{"compound": "Mn5Ni3O12", "space_group": "R3", "method": "r²SCAN+U", "E_f [eV/atom]": -1.73}
{"compound": "GeSi5", "space_group": "Imm2", "system": "(100) surface, 3.9 Å film, hydrogen-capped", "method": "DFT (PBE)", "CBM depth below vacuum [eV]": 3.01}
{"compound": "Eu2Hf2O7", "space_group": "P-4m2", "method": "the free ion's multiplets", "μ_eff (free f ion, 300 K) [Bohr magnetons]": 3.1}
{"compound": "Pt", "space_group": "Fm-3m", "system": "+4.5% uniaxial strain along [110], other dimensions held", "method": "DFT (LDA)", "electronic DOS in a window of about ±0.2 eV centered on the Fermi energy [states/eV per atom]": 1.761, "mean Fermi velocity ⟨v_F⟩ [10⁵ m/s]": 4.291, "orientationally averaged unscreened plasma frequency [eV]": 8.765, "product of resistivity and electron mean free path, averaged over directions [10⁻¹⁶ Ω m²]": 3.621, "E_strained − E_unstrained [meV/atom]": 31.58, "applied uniaxial stress (σ > 0 for tension) [GPa]": 13.86, "experiment": "unstrained Pt (fcc, Fm-3m): plasma energy = 5.15 eV (optical)"}
{"compound": "InTiTaO6", "space_group": "P42nm", "system": "temperature: 300, bands: hse06, carriers: holes, doping: 19", "method": "phonons at Γ and the response to a field (r²SCAN)", "effective polar optical phonon energy [meV]": 81}
{"compound": "GaAs, doped with 10^18.5 cm⁻³ Mg, grown at 850 °C with anion share 0.5", "method": "VASP (PBEsol with hybrid band edges)", "decimal logarithm of the hole number density per cubic centimetre": 18.50, "acceptor level measured from the valence-band edge [eV]": 0.0203, "log10 of the solid solubility limit in atoms/cm³": 18.81, "supersaturation Δμ [eV]": -0.134}
{"compound": "TaTlO3", "space_group": "Pm-3m", "method": "r²SCANh", "mean atomic volume [Å^3/atom]": 13.1}
{"compound": "Cu2Ca3O4Cl2", "space_group": "I4/mmm", "method": "DFT (r2SCAN)", "width of the transparency window above the lowest plasmon [eV]": 0.00, "hyperbolic bandwidth [eV]": 1.17, "chroma C*": 14, "CIELAB lightness": 37, "CIE a*": 13, "b*": 4}
{"compound": "AcTeF", "space_group": "P4/nmm", "method": "r²SCAN+rVV10", "E_f [eV/atom]": -3.12}
{"compound": "PdSn2", "space_group": "Cmce", "method": "DFT (r2SCAN)", "crystallographic density D_x [g cm⁻³]": 8.71, "ΔE vs. competing phases [meV/atom]": 7, "E_coh [eV/atom]": 3.87, "density of states at the Fermi level [per eV per atom]": 0.34}
{"compound": "(10-11) ilmenite KSbO3 surface", "system": "18.2 Å thin film", "method": "PBEsol+D3", "surface IP [eV]": 4.40}
{"compound": "zincblende CdSe", "method": "GW (G0W0@PBE)", "theoretical bandgap energy [eV]": 1.42, "experiment": "band gap = 1.7 eV (sphalerite, 300 K, direct)"}
{"compound": "Cr5NaSe8", "space_group": "C2/m", "method": "DFT (r2SCAN)", "magnetic moment per atom [μB per atom]": 1.07}
{"compound": "ordered Zn0.5Hg0.5S", "space_group": "P-4m2", "system": "at the lattice parameters of CdHgS2", "method": "PBEsol+D3(BJ)", "directionally averaged hole effective mass (harmonic mean) [m_e]": 0.122}
{"compound": "PbCdCa", "space_group": "P-62m", "method": "DFT (r2SCAN)", "hyperbolic bandwidth [eV]": 0.00, "chroma C*": 2, "CIELAB lightness": 82, "CIE a*": 0.00, "b*": 2, "minimum principal-axis plasma energy ħω_p,min [eV]": 1.99}
{"compound": "VTaCaO6", "space_group": "P1", "method": "r²SCAN+rVV10", "crystallographic density D_x [g cm⁻³]": 5.31, "ΔE vs. competing phases [meV/atom]": 41, "E_coh [eV/atom]": 6.67}